Simulation summary

compound	symmetry	theory	result
NbAl$_{4}$	I4/m	DFT-PBEsol	cell volume V 160.0 Å³; number of formula units Z 2
BaSrPtO$_{3}$	C2/m	MACE-MPA-0 (machine-learned potential)	cell volume V 406.3 Å³; number of formula units Z 4
ZrTa$_{2}$SiC$_{2}$	P6$_{3}$mc	DFT-PBEsol	cell volume V 159.5 Å³; number of atoms in the cell 12
Mo2Se3Te	P3m1	PBE+D3(BJ)	cell volume V (6 atoms) 124.6 Å³
V6ON5	I4/mmm	rMS-RPBEl	cell volume V (24 atoms) 244.1 Å³
Ti4NbN5	I4/m	DFT (r2SCAN)	cell volume V 195.0 Å³; number of atoms in the cell 20
TaSi$_{2}$	C2/m	DFT-PBEsol	cell volume V (12 atoms) 191.6 Å³
CuCNS	P63mc	r²SCAN+D3(BJ)	cell volume V (8 atoms) 132.9 Å³
TlMn$_{2}$F$_{6}$	I$\bar{4}$m2	r²SCAN+U	cell volume V (Z = 2) 268.6 Å³
GaSb	I$\bar{4}$m2	DFT (LDA)	cell volume V (Z = 2) 89.32 Å³
olivine-type CaMnGeO$_{4}$	-	r²SCAN+U	cell volume V 356.4 Å³; number of formula units Z 4
MgMnVTe₃ (magnesium manganese vanadium telluride)	R3m	r²SCAN+rVV10	cell volume V (hexagonal axes, Z = 3) 478.1 Å³
Pt4Ge4TeS3	R3	r²SCAN+SOC	cell volume V (hexagonal axes) 651.6 Å³; number of formula units Z 3
SnSi$_{3}$O$_{8}$	Immm	DFT-PBE	cell volume V 441.3 Å³; number of atoms in the cell 48
TaVS$_{5}$	Pmm2	r²SCAN+D3(BJ)	cell volume V (Z = 1) 170.2 Å³
YInSe$_{3}$	Pnma	DFT (r2SCAN)	cell volume V 507.7 Å³; number of atoms in the cell 20; volume per atom 25.39 Å³
Mn$_{2}$CoGa	F$\bar{4}$3m	DFT (r2SCAN)	cell volume V 204.7 Å³; number of atoms in the cell 16
SrCa2PbTe3Se	Pm	DFT-PBEsol	cell volume V 253.3 Å³; number of atoms in the cell 8; volume per atom 31.67 Å³
NaAgClBr	R3m	MACE-MPA-0 (machine-learned potential)	cell volume V (hexagonal axes) 297.2 Å³; number of formula units Z 3
SrPdZnGa	Cm	PET-MAD-S 1.6 (machine-learned potential)	cell volume V (8 atoms) 181.9 Å³
LiRaAgAs$_{2}$	F222	PET-MAD-S 1.6 (machine-learned potential)	cell volume V 478.8 Å³; number of atoms in the cell 20
GaLuO$_{3}$	P2/m	DFT (r2SCAN)	cell volume V (Z = 2) 189.7 Å³
Mn$_{2}$OSe	R$\bar{3}$m	DFT-PBEsol	cell volume V (hexagonal axes, 12 atoms) 158.9 Å³; volume per atom 13.25 Å³
ScWSi	Pnma	r²SCAN+rVV10	cell volume V 200.8 Å³; number of atoms in the cell 12; volume per atom 16.73 Å³